Calculated properties

When CaCuAs2O7 (space group P21/c) is calculated with r²SCAN, the formation energy is -1.7 eV per atom.